{"formula": "S3 Sn2 Te1", "sg": "C2/m", "case": "Sn-site vacancy (V_Sn), 4i position, fractional coordinates 0.25, 0, 0.5", "xc": "r2SCAN+rVV10 with HSE06 band edges", "ZPL energy for hole capture by the +1 charge state [eV]": 0.60, "Franck-Condon shift dFC for capture of a hole by a center of charge +1 [eV]": 0.59, "mean phonon energy ħω for hole capture at q = +1 [meV]": 16, "lower bound to the Huang-Rhys S factor for hole capture at a centre in charge state +1": 38.1, "classical barrier ΔEb for non-radiative hole capture in the +1 charge state [eV]": 0.00}
{"formula": "orthorhombic Zr2WO4(PO4)2", "case": "substitutional Al impurity at the Zr site (Al_Zr)", "xc": "r2SCAN with HSE06 band edges", "remark": "further charges may be stable", "zero-phonon energy for electron capture at a centre of charge 0 [eV]": 3.47, "reorganization energy for electron capture by the q = 0 defect [eV]": 1.44, "average phonon energy for electron capture in charge state 0 [meV]": 89, "lower bound on the electron–phonon coupling strength (Huang–Rhys S) for electron capture at defect charge 0": 16.3, "configuration-coordinate crossing-point barrier for electron capture by the 0 charge state [eV]": 0.71, "Eem (radiative e⁻ capture, initial charge 0) [eV]": 2.02}
{"formula": "Mg2C", "sg": "Fm-3m", "case": "Al on C's site", "xc": "r2SCAN with HSE06 band edges", "ZPL energy for hole capture by the -1 charge state [eV]": 1.16, "Franck-Condon shift dFC for capture of a hole by a center of charge -1 [eV]": 0.30, "mean phonon energy ħω for hole capture at q = -1 [meV]": 53, "lower bound to the Huang-Rhys S factor for hole capture at a centre in charge state -1": 5.7, "classical barrier ΔEb for non-radiative hole capture in the -1 charge state [eV]": 0.61, "peak photon energy emitted if hole capture by the -1 charge state is radiative [eV]": 0.86}
{"formula": "O12 Pb4 Ti1 Zr3", "sg": "P1", "case": "substitutional N impurity at the O site (N_O), crystallographic site 1a located at 0.03, 0.38, 0.02", "xc": "r2SCAN with HSE06 band edges", "remark": "further charges may be stable", "zero-phonon energy for electron capture at a centre of charge 0 [eV]": 2.89, "reorganization energy for electron capture by the q = 0 defect [eV]": 0.87, "average phonon energy for electron capture in charge state 0 [meV]": 50, "configuration-coordinate crossing-point barrier for electron capture by the 0 charge state [eV]": 1.16, "Eem (radiative e⁻ capture, initial charge 0) [eV]": 2.01, "emission FWHM at 300 K for electron capture in charge state 0 [eV]": 0.57}
{"formula": "Hf1 O4 Ti1", "sg": "P-1", "case": "substitutional Nb impurity at the Hf site (Nb_Hf)", "xc": "r2SCAN with HSE06 band edges", "ZPL energy for hole capture by the 0 charge state [eV]": 3.74, "Franck-Condon shift dFC for capture of a hole by a center of charge 0 [eV]": 0.63, "mean phonon energy ħω for hole capture at q = 0 [meV]": 79, "lower bound to the Huang-Rhys S factor for hole capture at a centre in charge state 0": 8.0, "peak photon energy emitted if hole capture by the 0 charge state is radiative [eV]": 3.11}
{"formula": "Cs1 O12 Se2 Ta3", "sg": "P-3m1", "case": "substitutional C impurity at the O site (C_O), 6i position, fractional coordinates 0.49, 0.51, 0.82", "xc": "r2SCAN with HSE06 band edges", "remark": "further charges may be stable", "ZPL energy for hole capture by the +2 charge state [eV]": 2.08, "classical barrier ΔEb for non-radiative hole capture in the +2 charge state [eV]": 0.12}
{"formula": "hexagonal Dy2O3", "case": "substitutional Mg impurity at the Dy site (Mg_Dy)", "xc": "r2SCAN with HSE06 band edges", "remark": "further charges may be stable", "zero-phonon energy for electron capture at a centre of charge 0 [eV]": 4.76, "reorganization energy for electron capture by the q = 0 defect [eV]": 1.49, "average phonon energy for electron capture in charge state 0 [meV]": 46, "configuration-coordinate crossing-point barrier for electron capture by the 0 charge state [eV]": 1.80, "Eem (radiative e⁻ capture, initial charge 0) [eV]": 3.28, "emission FWHM at 300 K for electron capture in charge state 0 [eV]": 0.73}
{"formula": "Ba3ThSe5S2", "sg": "Imm2", "case": "Th vacancy", "xc": "r2SCAN+rVV10 with HSE06 band edges", "remark": "further charges may be stable", "zero-phonon energy for electron capture at a centre of charge -1 [eV]": 1.28, "reorganization energy for electron capture by the q = -1 defect [eV]": 0.42, "average phonon energy for electron capture in charge state -1 [meV]": 34, "lower bound on the electron–phonon coupling strength (Huang–Rhys S) for electron capture at defect charge -1": 12.5, "configuration-coordinate crossing-point barrier for electron capture by the -1 charge state [eV]": 0.44, "Eem (radiative e⁻ capture, initial charge -1) [eV]": 0.86}
{"formula": "Cd2 Hg1 Se1 Te2", "sg": "Cmc2_1", "case": "Cd-site vacancy (V_Cd)", "xc": "r2SCAN+rVV10 with HSE06 band edges", "remark": "further charges may be stable", "ZPL energy for hole capture by the -1 charge state [eV]": 0.66, "Franck-Condon shift dFC for capture of a hole by a center of charge -1 [eV]": 0.26, "mean phonon energy ħω for hole capture at q = -1 [meV]": 2, "lower bound to the Huang-Rhys S factor for hole capture at a centre in charge state -1": 108.3, "classical barrier ΔEb for non-radiative hole capture in the -1 charge state [eV]": 0.15, "peak photon energy emitted if hole capture by the -1 charge state is radiative [eV]": 0.39}
{"formula": "24R-SiC", "case": "Si-site vacancy (V_Si), crystallographic site 3a located at 0, 0, 0.71", "xc": "r2SCAN with HSE06 band edges", "ZPL energy for hole capture by the +1 charge state [eV]": 1.40, "Franck-Condon shift dFC for capture of a hole by a center of charge +1 [eV]": 0.28, "mean phonon energy ħω for hole capture at q = +1 [meV]": 84, "lower bound to the Huang-Rhys S factor for hole capture at a centre in charge state +1": 3.3, "classical barrier ΔEb for non-radiative hole capture in the +1 charge state [eV]": 1.13, "peak photon energy emitted if hole capture by the +1 charge state is radiative [eV]": 1.12}
{"formula": "Al3 Ga1 N4", "sg": "P-43m", "case": "substitutional Mg impurity at the Ga site (Mg_Ga)", "xc": "r2SCAN with HSE06 band edges", "remark": "further charges may be stable", "zero-phonon energy for electron capture at a centre of charge 0 [eV]": 3.50, "reorganization energy for electron capture by the q = 0 defect [eV]": 0.62, "average phonon energy for electron capture in charge state 0 [meV]": 75, "lower bound on the electron–phonon coupling strength (Huang–Rhys S) for electron capture at defect charge 0": 8.3, "configuration-coordinate crossing-point barrier for electron capture by the 0 charge state [eV]": 3.34, "Eem (radiative e⁻ capture, initial charge 0) [eV]": 2.88}
{"formula": "Cd2ZnTe3", "sg": "Cc", "case": "Co on Zn's site", "xc": "r2SCAN+rVV10 with HSE06 band edges", "ZPL energy for hole capture by the -1 charge state [eV]": 1.44, "Franck-Condon shift dFC for capture of a hole by a center of charge -1 [eV]": 0.16, "mean phonon energy ħω for hole capture at q = -1 [meV]": 14, "lower bound to the Huang-Rhys S factor for hole capture at a centre in charge state -1": 11.7, "classical barrier ΔEb for non-radiative hole capture in the -1 charge state [eV]": 2.54, "peak photon energy emitted if hole capture by the -1 charge state is radiative [eV]": 1.28}
{"formula": "N2 O1 Si2", "sg": "Cmc2_1", "case": "substitutional Al impurity at the Si site (Al_Si)", "xc": "r2SCAN with HSE06 band edges", "remark": "further charges may be stable", "zero-phonon energy for electron capture at a centre of charge 0 [eV]": 5.18, "reorganization energy for electron capture by the q = 0 defect [eV]": 0.99, "average phonon energy for electron capture in charge state 0 [meV]": 95, "lower bound on the electron–phonon coupling strength (Huang–Rhys S) for electron capture at defect charge 0": 10.4, "configuration-coordinate crossing-point barrier for electron capture by the 0 charge state [eV]": 4.41, "Eem (radiative e⁻ capture, initial charge 0) [eV]": 4.19}
{"formula": "Al1 P1 S4", "sg": "P-42c", "case": "S antisite on the Al site (S_Al)", "xc": "r2SCAN+rVV10 with HSE06 band edges", "zero-phonon energy for electron capture at a centre of charge 0 [eV]": 2.22, "reorganization energy for electron capture by the q = 0 defect [eV]": 0.32, "average phonon energy for electron capture in charge state 0 [meV]": 48, "lower bound on the electron–phonon coupling strength (Huang–Rhys S) for electron capture at defect charge 0": 6.6, "configuration-coordinate crossing-point barrier for electron capture by the 0 charge state [eV]": 2.86, "Eem (radiative e⁻ capture, initial charge 0) [eV]": 1.90}
{"formula": "Si2(CN2)N2", "sg": "Aea2", "case": "Ga on C's site", "xc": "DD-RSH-CAM", "zero-phonon energy for electron capture at a centre of charge 0 [eV]": 4.72, "reorganization energy for electron capture by the q = 0 defect [eV]": 0.95, "average phonon energy for electron capture in charge state 0 [meV]": 88, "lower bound on the electron–phonon coupling strength (Huang–Rhys S) for electron capture at defect charge 0": 10.7, "configuration-coordinate crossing-point barrier for electron capture by the 0 charge state [eV]": 3.75, "Eem (radiative e⁻ capture, initial charge 0) [eV]": 3.77}
{"formula": "Mg3 Se4 Zn1", "sg": "P-43m", "case": "substitutional Fe impurity at the Mg site (Fe_Mg)", "xc": "r2SCAN+rVV10 with HSE06 band edges", "zero-phonon energy for electron capture at a centre of charge +1 [eV]": 2.01, "reorganization energy for electron capture by the q = +1 defect [eV]": 0.30, "average phonon energy for electron capture in charge state +1 [meV]": 30, "lower bound on the electron–phonon coupling strength (Huang–Rhys S) for electron capture at defect charge +1": 10.0, "configuration-coordinate crossing-point barrier for electron capture by the +1 charge state [eV]": 2.45, "Eem (radiative e⁻ capture, initial charge +1) [eV]": 1.71}
{"formula": "hexagonal La2O3", "sg": "P-3m1", "case": "Hf on La's site", "xc": "HSE", "zero-phonon energy for electron capture at a centre of charge +2 [eV]": 4.61, "reorganization energy for electron capture by the q = +2 defect [eV]": 1.61, "average phonon energy for electron capture in charge state +2 [meV]": 51, "lower bound on the electron–phonon coupling strength (Huang–Rhys S) for electron capture at defect charge +2": 31.4, "configuration-coordinate crossing-point barrier for electron capture by the +2 charge state [eV]": 1.40, "Eem (radiative e⁻ capture, initial charge +2) [eV]": 3.00}
{"formula": "CaZrGeO5", "sg": "P-1", "case": "N on O's site, site 2i at 0.31 0.89 0.63", "xc": "r2SCAN with HSE06 band edges", "remark": "further charges may be stable", "zero-phonon energy for electron capture at a centre of charge 0 [eV]": 3.35, "reorganization energy for electron capture by the q = 0 defect [eV]": 1.52, "average phonon energy for electron capture in charge state 0 [meV]": 52, "lower bound on the electron–phonon coupling strength (Huang–Rhys S) for electron capture at defect charge 0": 29.4, "configuration-coordinate crossing-point barrier for electron capture by the 0 charge state [eV]": 0.55, "Eem (radiative e⁻ capture, initial charge 0) [eV]": 1.83}
{"formula": "melilite-type Ba2MgSi2O7", "case": "substitutional N impurity at the O site (N_O), Wyck. 2c, x/a = 0, y/b = 0.5, z/c = 0.86", "xc": "r2SCAN with HSE06 band edges", "zero-phonon energy for electron capture at a centre of charge 0 [eV]": 3.64, "reorganization energy for electron capture by the q = 0 defect [eV]": 1.10, "average phonon energy for electron capture in charge state 0 [meV]": 81, "lower bound on the electron–phonon coupling strength (Huang–Rhys S) for electron capture at defect charge 0": 13.6, "configuration-coordinate crossing-point barrier for electron capture by the 0 charge state [eV]": 1.46, "Eem (radiative e⁻ capture, initial charge 0) [eV]": 2.54}
{"formula": "double perovskite Sr2ScTaO6", "sg": "P2_1/c", "case": "substitutional N impurity at the O site (N_O), 4e (0.32, 0.23, 0.03)", "xc": "r2SCAN with HSE06 band edges", "remark": "further charges may be stable", "zero-phonon energy for electron capture at a centre of charge 0 [eV]": 3.13, "reorganization energy for electron capture by the q = 0 defect [eV]": 1.28, "average phonon energy for electron capture in charge state 0 [meV]": 54, "lower bound on the electron–phonon coupling strength (Huang–Rhys S) for electron capture at defect charge 0": 23.5, "configuration-coordinate crossing-point barrier for electron capture by the 0 charge state [eV]": 0.67, "Eem (radiative e⁻ capture, initial charge 0) [eV]": 1.85}
{"formula": "As4 Ba2 Sr1", "sg": "Fdd2", "case": "substitutional N impurity at the As site (N_As), site multiplicity 16, Wyckoff letter b, coordinates 0.09, 0.33, 1.0", "xc": "r2SCAN+rVV10 with HSE06 band edges", "zero-phonon energy for electron capture at a centre of charge +1 [eV]": 0.89, "reorganization energy for electron capture by the q = +1 defect [eV]": 0.31, "average phonon energy for electron capture in charge state +1 [meV]": 24, "lower bound on the electron–phonon coupling strength (Huang–Rhys S) for electron capture at defect charge +1": 12.9, "configuration-coordinate crossing-point barrier for electron capture by the +1 charge state [eV]": 0.26, "Eem (radiative e⁻ capture, initial charge +1) [eV]": 0.57}
{"formula": "O4 Sr2 Zr1", "sg": "Pbam", "case": "O self-interstitial (O_i)", "xc": "r2SCAN with HSE06 band edges", "remark": "further charges may be stable", "zero-phonon energy for electron capture at a centre of charge 0 [eV]": 2.85, "configuration-coordinate crossing-point barrier for electron capture by the 0 charge state [eV]": 0.00}
{"formula": "Ag2BeSnS4", "sg": "I-4", "case": "S vacancy", "xc": "r2SCAN with HSE06 band edges", "zero-phonon energy for electron capture at a centre of charge +2 [eV]": 1.21, "reorganization energy for electron capture by the q = +2 defect [eV]": 0.48, "average phonon energy for electron capture in charge state +2 [meV]": 34, "lower bound on the electron–phonon coupling strength (Huang–Rhys S) for electron capture at defect charge +2": 14.2, "configuration-coordinate crossing-point barrier for electron capture by the +2 charge state [eV]": 0.27, "Eem (radiative e⁻ capture, initial charge +2) [eV]": 0.73}
{"formula": "Hf3 O8 Sr2", "sg": "C2/m", "case": "Sr-site vacancy (V_Sr)", "xc": "r2SCAN with HSE06 band edges", "zero-phonon energy for electron capture at a centre of charge -1 [eV]": 4.28, "reorganization energy for electron capture by the q = -1 defect [eV]": 1.47, "average phonon energy for electron capture in charge state -1 [meV]": 50, "lower bound on the electron–phonon coupling strength (Huang–Rhys S) for electron capture at defect charge -1": 29.2, "configuration-coordinate crossing-point barrier for electron capture by the -1 charge state [eV]": 1.34, "Eem (radiative e⁻ capture, initial charge -1) [eV]": 2.81}
{"formula": "SrCaTeSe", "sg": "R3m", "case": "Te vacancy", "xc": "r2SCAN+rVV10 with HSE06 band edges", "remark": "further charges may be stable", "zero-phonon energy for electron capture at a centre of charge +2 [eV]": 1.28, "reorganization energy for electron capture by the q = +2 defect [eV]": 0.44, "average phonon energy for electron capture in charge state +2 [meV]": 17, "lower bound on the electron–phonon coupling strength (Huang–Rhys S) for electron capture at defect charge +2": 25.5, "configuration-coordinate crossing-point barrier for electron capture by the +2 charge state [eV]": 0.40, "Eem (radiative e⁻ capture, initial charge +2) [eV]": 0.84}
{"formula": "Li4 O5 Se1", "sg": "C2/c", "case": "substitutional N impurity at the O site (N_O), 4e (0, 0.37, 0.25)", "xc": "r2SCAN with HSE06 band edges", "ZPL energy for hole capture by the -1 charge state [eV]": 2.75, "Franck-Condon shift dFC for capture of a hole by a center of charge -1 [eV]": 1.24, "mean phonon energy ħω for hole capture at q = -1 [meV]": 67, "lower bound to the Huang-Rhys S factor for hole capture at a centre in charge state -1": 18.5, "classical barrier ΔEb for non-radiative hole capture in the -1 charge state [eV]": 0.46, "peak photon energy emitted if hole capture by the -1 charge state is radiative [eV]": 1.51}
{"formula": "lithium niobate-type ZnGeO3", "case": "O-site vacancy (V_O)", "xc": "r2SCAN with HSE06 band edges", "remark": "further charges may be stable", "ZPL energy for hole capture by the 0 charge state [eV]": 2.61, "Franck-Condon shift dFC for capture of a hole by a center of charge 0 [eV]": 1.29, "mean phonon energy ħω for hole capture at q = 0 [meV]": 42, "lower bound to the Huang-Rhys S factor for hole capture at a centre in charge state 0": 30.6, "classical barrier ΔEb for non-radiative hole capture in the 0 charge state [eV]": 0.34, "peak photon energy emitted if hole capture by the 0 charge state is radiative [eV]": 1.32}
{"formula": "Al2 As3 In1", "sg": "Cc", "case": "In-site vacancy (V_In)", "xc": "r2SCAN+rVV10 with HSE06 band edges", "remark": "further charges may be stable", "ZPL energy for hole capture by the 0 charge state [eV]": 1.21, "Franck-Condon shift dFC for capture of a hole by a center of charge 0 [eV]": 0.29, "mean phonon energy ħω for hole capture at q = 0 [meV]": 22, "lower bound to the Huang-Rhys S factor for hole capture at a centre in charge state 0": 13.2, "classical barrier ΔEb for non-radiative hole capture in the 0 charge state [eV]": 0.74, "peak photon energy emitted if hole capture by the 0 charge state is radiative [eV]": 0.92}
{"formula": "Al1 Ca1 O5 Ta1", "sg": "C2/c", "case": "substitutional N impurity at the O site (N_O), 4e (0, 0.07, 0.25)", "xc": "r2SCAN with HSE06 band edges", "remark": "further charges may be stable", "zero-phonon energy for electron capture at a centre of charge 0 [eV]": 3.33, "reorganization energy for electron capture by the q = 0 defect [eV]": 1.64, "average phonon energy for electron capture in charge state 0 [meV]": 57, "lower bound on the electron–phonon coupling strength (Huang–Rhys S) for electron capture at defect charge 0": 29.0, "Eem (radiative e⁻ capture, initial charge 0) [eV]": 1.69}
{"formula": "SrSeO3", "sg": "P21/m", "case": "interstitial Li", "xc": "r2SCAN with HSE06 band edges", "remark": "further charges may be stable", "ZPL energy for hole capture by the 0 charge state [eV]": 3.95, "Franck-Condon shift dFC for capture of a hole by a center of charge 0 [eV]": 1.52, "mean phonon energy ħω for hole capture at q = 0 [meV]": 57, "lower bound to the Huang-Rhys S factor for hole capture at a centre in charge state 0": 26.9, "classical barrier ΔEb for non-radiative hole capture in the 0 charge state [eV]": 0.97, "peak photon energy emitted if hole capture by the 0 charge state is radiative [eV]": 2.43}
{"formula": "Bi1 S2 Tl1", "sg": "R-3m", "case": "S-site vacancy (V_S)", "xc": "r2SCAN+rVV10 with HSE06 band edges", "remark": "further charges may be stable", "ZPL energy for hole capture by the 0 charge state [eV]": 0.44, "Franck-Condon shift dFC for capture of a hole by a center of charge 0 [eV]": 0.45, "mean phonon energy ħω for hole capture at q = 0 [meV]": 15, "lower bound to the Huang-Rhys S factor for hole capture at a centre in charge state 0": 30.4, "classical barrier ΔEb for non-radiative hole capture in the 0 charge state [eV]": 0.00}
{"formula": "tetragonal BaTiO3", "case": "substitutional Co impurity at the Ba site (Co_Ba)", "xc": "r2SCAN with HSE06 band edges", "remark": "further charges may be stable; By its imaginary polar vibration the perfect crystal would distort at 0 K, and these numbers are for the undistorted form", "ZPL energy for hole capture by the 0 charge state [eV]": 1.88, "classical barrier ΔEb for non-radiative hole capture in the 0 charge state [eV]": 0.07}